Sb4(P2Se6)3 in P21/c, monoclinic, substitutional bromine on the selenium site, reduced coordinates (0.43, 0.14, 0.38), position 4e; hybrid DFT (HSE06); (1+/1-) thermodynamic transition level above the valence band edge: 1.35 eV; (1+/1-) thermodynamic transition level below the conduction band edge: 0.72 eV
hafnium disulfide in P63/mmc, hexagonal, substitutional niobium on the hafnium site; hybrid DFT (HSE06); (1+/0) thermodynamic transition level above the valence band edge: 0.94 eV; (1+/0) thermodynamic transition level below the conduction band edge: 0.94 eV; (0/1-) thermodynamic transition level above the valence band edge: 1.64 eV; (0/1-) thermodynamic transition level below the conduction band edge: 0.24 eV
wurtzite AlN in P63mc, Si on Al's site next to a vacancy of Al; hybrid DFT (HSE06); (1-/2-) thermodynamic transition level above the valence band edge: 2.42 eV; (1-/2-) thermodynamic transition level below the conduction band edge: 3.18 eV
HZO in Pc, monoclinic, substitutional scandium on the hafnium site, ordered arrangement of the alloy atoms; PBE0; (0/1-) thermodynamic transition level above the valence band edge: 1.10 eV